According to r²SCAN, double perovskite Ba$_2$EuO$_6$Sb (remark: has imaginary modes) has a frequency of the most unstable phonon mode of -75 cm^-1 and a highest phonon frequency ω$_{max}$ of 747 cm^-1.

At the r²SCAN level, Mg2InPN4 (space group Pmn21) shows an electronic dielectric constant of 4.69, an ionic dielectric constant ε$_{ion}$ of 4.47, a RI of 2.17, a birefringence of 0.180, a sub-gap reflectivity R of 0.136 and an electronic polarizability of 12.5 Å³ per formula unit.